{"formula": "trigonal SiSn", "sg": "P3̄m1, #164", "case": "-1% [112̄0] uniaxial strain", "xc": "PBE0", "remark": "doubtful", "calculated E_g^dir [eV]": 1.536}
{"formula": "orthorhombic BaMo₂O₁₁Se₂", "sg": "Cmc2₁, #36", "case": "(010) in-plane biaxial strain of +2.25%, no out-of-plane cell relaxation", "xc": "HSE06@PBE", "calculated E_g^dir [eV]": 4.261}